According to DFT-r2SCAN, Hf₄NbC₄N (Cm, #8) has a volume of the unit cell of 241.2 Å³ and a number of formula units Z of 2. According to PBE+U, Cs₄Rb₂Co₂O₅ (C2/m, #12) has a volume of the unit cell (26 atoms) of 651.6 Å³. According to DFT (LDA), Al₅AsSb₄ (R3m, #160) has a volume of the unit cell (hexagonal axes) of 824.9 Å³, a number of formula units Z of 3 and a volume per atom of 27.50 Å³. According to optB88-vdW, CuInSnS4 (I-4) has a volume of the unit cell (14 atoms) of 337.9 Å³ and a volume per atom of 24.13 Å³. At the DFT-r2SCAN level, Nb₃Mo₂C (C2/m, #12) shows a volume of the unit cell of 186.0 Å³, a number of atoms in the cell of 12 and a volume per atom of 15.50 Å³. At the DFT-PBE level, TlAg₃S₂ (C2/m, #12) shows a volume of the unit cell of 583.9 Å³ and a number of atoms in the cell of 24. At the DFT (LDA) level, Mg3BN3 (P4/mmm) shows a volume of the unit cell of 72.18 Å³ and a number of formula units Z of 1. According to r2SCAN+rVV10, Au₂O₃Se₃S (P2₁, #4) has a volume of the unit cell of 1076 Å³ and a number of atoms in the cell of 54. At the CHGNet 0.3.0+D3(BJ) (machine-learned potential) level, indium monotelluride (P6̄m2, #187) (remark: doubtful: it relaxed to a cell whose proportions differ from the given one's by over 8%) shows a volume of the unit cell of 279.8 Å³ and a number of atoms in the cell of 8. At the DFT-r2SCAN level, Ag₉Au₁₇Sb (Imm2, #44) shows a volume of the unit cell (Z = 2) of 955.8 Å³. At the DFT-r2SCAN level, GdTiMoN4 (Cmc21) shows a volume of the unit cell of 315.8 Å³, a number of formula units Z of 4 and a volume per atom of 11.28 Å³. At the PET-OMAD-S (machine-learned potential) level, MgZnSSe (Cm, #8) shows a volume of the unit cell (24 atoms) of 539.5 Å³. At the DFT-r2SCAN level, K₂ThW₃O₁₂ (R3̄m, #166) shows a volume of the unit cell (hexagonal axes) of 898.6 Å³ and a number of atoms in the cell of 54. According to DFT-PBEsol, SnSTe (I212121) has a volume of the unit cell of 393.8 Å³ and a number of formula units Z of 4. At the DFT-r2SCAN level, ZnAl2SnAs4 (I-42m) shows a volume of the unit cell of 384.0 Å³, a number of formula units Z of 2 and a volume per atom of 24.00 Å³. According to HISS+SOC, defect stannite zinc gallium selenide has a volume of the unit cell of 333.2 Å³ and a number of formula units Z of 2. At the GFN1-xTB (tight binding) level, Al₄PAs₃ (Pmm2, #25) shows a volume of the unit cell of 172.3 Å³, a number of atoms in the cell of 8 and a volume per atom of 21.54 Å³. According to DFT-r2SCAN, MgVRh₂ (P4/mmm, #123) has a volume of the unit cell (Z = 1) of 57.10 Å³. According to RPBE, CoGeTe₂ (C2/m, #12) has a volume of the unit cell of 184.1 Å³ and a number of atoms in the cell of 8. According to r2SCAN+D4, TiOBr (Pmmn) has a volume of the unit cell (Z = 2) of 113.2 Å³. According to DFT-PBEsol, tilasite (CaMgAsO₄F) has a volume of the unit cell (Z = 4) of 388.7 Å³ and a volume per atom of 12.15 Å³. According to SevenNet-0 (machine-learned potential), sodium dichromate (C2/m, #12) has a volume of the unit cell of 345.4 Å³ and a number of formula units Z of 2. At the DFT-PBEsol level, FeCo₃ (Pm3̄m, #221) shows a volume of the unit cell of 42.26 Å³, a number of atoms in the cell of 4 and a volume per atom of 10.57 Å³. According to PET-OMAD-S (machine-learned potential), AgIn3As2Se2 (P-4m2) has a volume of the unit cell of 222.5 Å³, a number of formula units Z of 1 and a volume per atom of 27.81 Å³. At the r2SCAN+rVV10 level, MnPt₃Se₈ (R3̄m, #166) shows a volume of the unit cell (hexagonal axes) of 809.3 Å³ and a number of formula units Z of 3. At the optB88-vdW level, gallium phosphide (P6₃/mmc, #194) shows a volume of the unit cell of 99.75 Å³ and a number of atoms in the cell of 4. At the r2SCAN+rVV10 level, Ag₁₂HgS₆ (R3̄, #148) shows a volume of the unit cell (hexagonal axes) of 1148 Å³ and a number of formula units Z of 3. At the DFT-r2SCAN level, In₃GaN₄ (Cm, #8) shows a volume of the unit cell (16 atoms) of 232.4 Å³. At the DFT-r2SCAN level, Li4PbSb2 (R-3m) shows a volume of the unit cell (hexagonal axes) of 476.3 Å³ and a number of atoms in the cell of 21. According to PET-OMat-S (machine-learned potential), TiCo₅Al₄ (P4/mmm, #123) has a volume of the unit cell of 119.5 Å³ and a number of atoms in the cell of 10. At the r2SCAN+U level, KNpF₄ (Cmmm, #65) shows a volume of the unit cell of 202.3 Å³ and a number of atoms in the cell of 12. According to DFT-r2SCAN, TaNb₃Co₄P₄ (Pm, #6) has a volume of the unit cell (12 atoms) of 150.6 Å³.